MgHfPt4Zn2 [P4/mmm] by r2SCAN meta-GGA => volume of the unit cell (8 atoms) 124.5 Å³
Mg2CdZnTe4 [Pmm2] by DFT (PBEsol) => volume of the unit cell (8 atoms) 257.0 Å³, volume per atom 32.12 Å³
CeK₂N₆O₁₈ [#14] by r2SCAN meta-GGA => volume of the unit cell 704.7 Å³, number of atoms in the cell 54, volume per atom 13.05 Å³
Li7SbO6 [R3] by r2SCAN meta-GGA => volume of the unit cell (hexagonal axes, Z = 3) 385.1 Å³
La3In2 [I4/mmm] by r2SCAN+SOC => volume of the unit cell 319.6 Å³, number of formula units Z 2
C₆GeSi₅ [#156] by PET-OMat-S (machine-learned potential) => volume of the unit cell (12 atoms) 129.1 Å³
Nb₂O₇Ti [#8] by r2SCAN meta-GGA => volume of the unit cell 802.8 Å³, number of atoms in the cell 60, volume per atom 13.38 Å³
Pt2Ni2GeSi [P4mm] by DFT (PBEsol) => volume of the unit cell 77.83 Å³, number of atoms in the cell 6, volume per atom 12.97 Å³
YGaH6 [R-3m] by PET-MAD-S 1.6 (machine-learned potential) => volume of the unit cell (hexagonal axes) 196.6 Å³, number of atoms in the cell 24
Mn2HfAl [Fm-3m] by r2SCAN meta-GGA => volume of the unit cell (Z = 4) 248.5 Å³
AgBa₃N [#194] by r2SCAN meta-GGA => volume of the unit cell (Z = 2) 347.7 Å³
Mg₂S₂SeZn [#36] by DFT-LDA => volume of the unit cell 533.8 Å³, number of atoms in the cell 24, volume per atom 22.24 Å³
LuO₈Si₂Ta [#82] by DFT (PBEsol) => volume of the unit cell (Z = 2) 233.0 Å³, volume per atom 9.710 Å³
CdPbTe₂ [#156] by DFT-LDA => volume of the unit cell (4 atoms) 150.6 Å³
B2 AlPd by rSCAN => volume of the unit cell (Z = 1) 28.43 Å³, volume per atom 14.22 Å³
CaF2 [Fddd] by r2SCAN meta-GGA => volume of the unit cell 313.7 Å³, number of atoms in the cell 24
MgZrPdAg [F-43m] by r2SCAN meta-GGA => volume of the unit cell (Z = 4) 289.7 Å³
AgGaHg₂S₂Se₂ [#42] by optPBE-vdW => volume of the unit cell 854.1 Å³, number of atoms in the cell 32, volume per atom 26.69 Å³
SrLa2O4 [I-42d] by r2SCAN meta-GGA => volume of the unit cell (28 atoms) 429.8 Å³, volume per atom 15.35 Å³
ordered Si₀.₂₅Ge₀.₇₅ [#8] by MACE-MPA-0 (machine-learned potential) => volume of the unit cell 540.2 Å³, number of atoms in the cell 24
Bi₁₂InO₄₈Sc₁₁ [#5] by HSEsol => volume of the unit cell (144 atoms) 1763 Å³
AlGa₂InSb₄ [#25] by SevenNet-0 (machine-learned potential) => volume of the unit cell 253.6 Å³, number of formula units Z 1
GeSi₃Ta₂ [#129] by PET-OMAD-S (machine-learned potential) => volume of the unit cell 177.4 Å³, number of formula units Z 2
C₁₀H₆Cl₂N₂O₄ [#2] by r2SCAN+D3(BJ) => volume of the unit cell (24 atoms) 275.8 Å³, volume per atom 11.49 Å³
Ag₃Ba₄Ge₂₀ [#223] by AM05 => volume of the unit cell (54 atoms) 1265 Å³
SiTiZr [#46] by PET-MAD-S 1.6 (machine-learned potential) => volume of the unit cell 211.8 Å³, number of formula units Z 4
O₅SbTa [#107] by DFT (PBE) => volume of the unit cell (Z = 2) 267.4 Å³
HfZrIn6 [P4/mmm] by DFT (PBEsol) => volume of the unit cell 345.9 Å³, number of atoms in the cell 16, volume per atom 21.62 Å³
Mg₂N₄SiTi [#26] by DFT (PBEsol) => volume of the unit cell 182.1 Å³, number of formula units Z 2
NiYb [#62] by DFT (PBEsol) => volume of the unit cell (Z = 4) 151.8 Å³
Mg2SO [P4/mmm] by PET-OMat-S (machine-learned potential) => volume of the unit cell (4 atoms) 56.50 Å³, volume per atom 14.12 Å³
AsCoV [#62] by r2SCAN meta-GGA => volume of the unit cell (12 atoms) 154.4 Å³